SevenNet-l3i5 (machine-learned potential) gives Sc<sub>4</sub>Pt<sub>3</sub> in R-3m a unit cell volume (hexagonal axes, Z = 3) of 425.5 Å³ and a volume per atom of 20.26 Å³.
r²SCAN gives Ti2TaC in P63/mmc a unit cell volume (Z = 2) of 114.3 Å³.
r²SCAN gives Ti<sub>4</sub>Ta<sub>2</sub>C<sub>5</sub> in C2/m a volume of the conventional unit cell of 251.9 Å³ and a number of atoms in the cell of 22.
SG4 predicts that Ag<sub>3</sub>AsSe<sub>4</sub> in P-43m has a unit cell volume of 202.1 Å³, a number of formula units Z of 1 and a volume per atom of 25.26 Å³.
r2SCAN+U+rVV10 gives KHgCoCl<sub>6</sub> in C2 a volume of the unit cell (18 atoms) of 542.0 Å³ and a volume per atom of 30.11 Å³.
r²SCAN predicts that Ti<sub>2</sub>TaSn in P4/mmm has a conventional cell volume of 72.35 Å³ and a number of atoms in the cell of 4.
r²SCAN gives CsGeSbI<sub>6</sub> in P-31m a unit-cell volume (18 atoms) of 850.1 Å³.
r²SCAN predicts that CdIn<sub>2</sub>S<sub>4</sub> in Fd-3m has a volume of the unit cell of 1302 Å³ and a number of atoms in the cell of 56.
TM predicts that Ba<sub>3</sub>SbClBr<sub>2</sub> in P4/mmm has a unit cell volume (Z = 1) of 298.1 Å³.
r2SCAN+rVV10 predicts that K2CuIBr6 in I4/mmm has a cell volume (Z = 2) of 673.6 Å³.
GGA-PBEsol predicts that ZnTe in F-43m has a unit cell volume (Z = 4) of 223.5 Å³.
r²SCAN predicts that ErZnIn in P63/mmc has a unit cell volume (Z = 2) of 131.2 Å³ and a volume per atom of 21.87 Å³.